Computed values

At the DFT-r2SCAN level, Mo–W–Si–B glass (31 at.% Mo, 19 at.% W, 10 at.% Si and 40 at.% B) (remark: a learned potential made the glass; this method failed its lab check) shows a thermal conductivity at 100 K of 1.74 W/m·K, a thermal conductivity at 150 K of 2.50 W/m·K, a thermal conductivity at 200 K of 3.21 W/m·K, a thermal conductivity at 250 K of 3.92 W/m·K, a thermal conductivity at 400 K of 6.07 W/m·K and a thermal conductivity at 500 K of 7.53 W/m·K. According to DFT-r2SCAN, Zr–Nb–B glass (53 at.% Zr, 22 at.% Nb and 25 at.% B) (remark: a learned potential made the glass; this method failed its lab check) has a thermal conductivity at 100 K of 1.89 W/m·K, a thermal conductivity at 150 K of 2.67 W/m·K, a thermal conductivity at 200 K of 3.43 W/m·K, a thermal conductivity at 250 K of 4.18 W/m·K, a thermal conductivity at 400 K of 6.45 W/m·K and a thermal conductivity at 500 K of 7.97 W/m·K.